Calculated properties

According to r2SCAN, Cs2Be2PtSe4 (space group C2/m) has a magnetic moment of 0.0 μ_B/atom.
At the r2SCAN+rVV10 level, Cs2CaBr4 (space group I4/mmm) shows a magnetic moment of 0.0 μ_B/atom.
At the r2SCAN level, Lu3Si3C2H (space group P-62m) shows a magnetic moment of 0.0 μ_B/atom.
According to PBEsol, Sc3InO (space group Pm-3m) has a magnetic moment of 0.0 μ_B/atom.
According to r2SCAN, BaPd2Zn (space group R-3m) has a magnetic moment of 0.0 μ_B/atom.
At the r2SCAN level, B2 CoGa shows a magnetic moment of 0.0 μ_B/atom.
According to r2SCAN, Co3FeGaSe6 (space group P63) has a magnetic moment of 0.0 μ_B/atom.
According to r2SCAN+rVV10, KBaPo3 (space group Cmcm) has a magnetic moment of 0.0 μ_B/atom.
At the r2SCAN level, Li5CrMn3As4 (space group Cm) shows a magnetic moment of 0.0 μ_B/atom.
At the PBE level, Ba2LaRuO6 (space group C2/m) shows a magnetic moment of 0.0 μ_B/atom.
According to r2SCAN, SmPtSn (space group Pnma) (remark: 4f moments left out) has a magnetic moment of 0.0 μ_B/atom.
According to r2SCAN, MnCo3N (space group P4/mmm) has a magnetic moment of 1.7 μ_B/atom.
At the r2SCAN level, Ti3CO (space group R3m) shows a magnetic moment of 0.0 μ_B/atom.
At the r2SCAN+U level, MnCrTi2O6 (space group P1) shows a magnetic moment of 0.1 μ_B/atom.
At the r2SCAN level, HgSn4Se4 (space group I-42m) shows a magnetic moment of 0.0 μ_B/atom.
According to r2SCAN, antiperovskite Sc3InB has a magnetic moment of 0.0 μ_B/atom.
According to r2SCAN, LiMoN2 (space group R3m) (remark: the magnetic order is undecided) has a magnetic moment of 0.1 μ_B/atom.
At the r2SCAN+U+rVV10 level, FeWCl6 (space group P1) shows a magnetic moment of 0.0 μ_B/atom.
At the r2SCAN level, NaIrPbH6 (space group F-43m) shows a magnetic moment of 0.0 μ_B/atom.
At the r2SCAN+rVV10 level, BaGaSnH (space group P3m1) shows a magnetic moment of 0.0 μ_B/atom.
At the r2SCAN+rVV10 level, ZrMn6Sn6 (space group P6/mmm) shows a magnetic moment of 0.0 μ_B/atom.
According to r2SCAN, CuFe3S5 (space group Cc) has a magnetic moment of 0.0 μ_B/atom.
According to r2SCAN, Rb3Au7 (space group Cmmm) has a magnetic moment of 0.0 μ_B/atom.
According to r2SCAN, NaLi4H5 (space group I4/m) has a magnetic moment of 0.0 μ_B/atom.
According to PBE, Ti2Mg (space group P63/mmc) has a magnetic moment of 0.4 μ_B/atom.
According to r2SCAN, KGdO2 (space group R-3m) has a magnetic moment of 0.0 μ_B/atom.
At the PBEsol level, K3PtH6 (space group P-3m1) shows a magnetic moment of 0.1 μ_B/atom.
At the PBEsol level, SrHg2Sn2 (space group I4/mmm) shows a magnetic moment of 0.0 μ_B/atom.
According to r2SCAN+rVV10, V3AsN (space group Cmcm) has a magnetic moment of 0.0 μ_B/atom.
At the r2SCAN level, SiO2N (space group Cmc21) shows a magnetic moment of 0.0 μ_B/atom.
At the vdW-DF-cx level, CsCl-type TlBr (space group Pm-3m) shows a magnetic moment of 0.0 μ_B/atom.
According to r2SCAN+D4, (HF)3(NF3) (space group P21) has a magnetic moment of 0.0 μ_B/atom.